DFT results

* In2B2Al3P7 (space group R3m): GFN1-xTB (tight binding) cell volume V (hexagonal axes, 42 atoms) 845.7 Å³
* AuI (space group Cmcm, No. 63): r2SCAN unit cell volume (8 atoms) 231.4 Å³, volume per atom 28.92 Å³
* Sc4InGeC2 (space group P-6m2): r2SCAN-L volume of the unit cell (Z = 1) 140.5 Å³
* Sn3SeS5 (space group R3, No. 146): optB88-vdW unit cell volume (hexagonal axes, Z = 3) 655.1 Å³
* PtCo2Cu3 (space group Pm): EAM (force field) volume of the conventional unit cell (Z = 1) 70.01 Å³, volume per atom 11.67 Å³
* B4PAsSb2 (space group I-42m): MS2 cell volume V 240.4 Å³, number of formula units Z 2, volume per atom 15.02 Å³
* Ru2Ca2BC (space group P4mm, No. 99): PET-MAD-S 1.6 (machine-learned potential) volume of the conventional unit cell (6 atoms) 118.0 Å³, volume per atom 19.66 Å³
* NbTaN (space group Pmn2_1, No. 31): PBEsol unit cell volume (Z = 2) 78.78 Å³, volume per atom 13.13 Å³
* Y2Co3Al (space group R-3m): AM05 unit-cell volume (hexagonal axes) 276.5 Å³, number of formula units Z 3
* ordered Zr0.25Ti0.75O2 (space group C222, No. 21): GFN1-xTB (tight binding) cell volume (24 atoms) 259.9 Å³
* Mg3Hg2S5 (space group R3m, No. 160): HSEsol cell volume (hexagonal axes) 701.8 Å³, number of formula units Z 3, volume per atom 23.39 Å³
* Ir5Ti (space group Cmmm, No. 65): PBEsol cell volume 168.9 Å³, number of formula units Z 2
* Al6SbAs5 (space group Cm, No. 8): r2SCAN0 volume of the unit cell (24 atoms) 586.0 Å³
* GaInRu (space group Fdd2, No. 43): r2SCAN cell volume 390.7 Å³, number of atoms in the cell 24, volume per atom 16.28 Å³
* TlIO4 (space group I4_1/a, No. 88): HSE06 unit cell volume (Z = 4) 470.9 Å³, volume per atom 19.62 Å³
* AlIr2NbSr (space group I-4m2, No. 119): PBEsol+SOC cell volume (Z = 2) 197.5 Å³, volume per atom 19.75 Å³
* Ta2VC3 (space group P-3m1, No. 164): PBEsol volume of the conventional unit cell 61.64 Å³, number of atoms in the cell 6
* Hf3W3C5N (space group P31m): LDA unit cell volume (12 atoms) 132.1 Å³
* ordered Ga0.5Al0.5As0.5Sb0.5 (space group P3m1, No. 156): PBE unit cell volume (4 atoms) 106.8 Å³, volume per atom 26.70 Å³
* ZrLi2Na2O4 (space group C2/m, No. 12): MACE-MPA-0 (machine-learned potential) cell volume 227.2 Å³, number of formula units Z 2, volume per atom 12.62 Å³
* SnZrPbBaO6 (space group P4mm, No. 99): SevenNet-0 (machine-learned potential) unit-cell volume (Z = 1) 148.4 Å³
* scheelite-type ReKO4: r2SCAN unit cell volume (24 atoms) 405.8 Å³
* VNaRb2Cl6 (space group Fm-3m, No. 225): r2SCAN+U+rVV10 unit-cell volume 1033 Å³, number of formula units Z 4
* MgS (space group P42/mmc): r2SCAN cell volume (Z = 2) 92.32 Å³, volume per atom 23.08 Å³
* Cs3CO3F (space group R-3c, No. 167): r2SCAN cell volume (hexagonal axes) 1083 Å³, number of atoms in the cell 48
* TiZr4C4N (space group Imm2, No. 44): PET-OMat-S (machine-learned potential) unit cell volume 247.2 Å³, number of formula units Z 2, volume per atom 12.36 Å³
* ReLiO4 (space group I4_1/a, No. 88): r2SCAN conventional cell volume (Z = 4) 307.7 Å³, volume per atom 12.82 Å³
* Zr2S (space group P6_3/mmc, No. 194): LDA unit-cell volume (6 atoms) 116.4 Å³, volume per atom 19.40 Å³
* ordered HgS0.25Te0.75 (space group P-43m, No. 215): Stillinger-Weber (force field) volume of the conventional unit cell (8 atoms) 250.8 Å³
* SnS2 (space group Fd-3m, No. 227): r2SCAN+rVV10 unit cell volume (Z = 16) 1114 Å³
* CsCo2S3 (space group Cmcm): r2SCAN cell volume 609.4 Å³, number of atoms in the cell 24, volume per atom 25.39 Å³
* Mo2S3 (space group P2_1/m, No. 11): GFN1-xTB (tight binding) (remark: doubtful: it relaxed to a cell whose proportions differ from the given one's by over 8%) unit cell volume 187.4 Å³, number of atoms in the cell 10